First-principles data

crystal; space group; system; method; lowest q = 0 optical phonon frequency ν_opt (minus sign if imaginary) [cm⁻¹]
BaMg2Cu2; I4/mmm, no. 139; -0.75% uniaxial strain along [001]; SG4; 96.35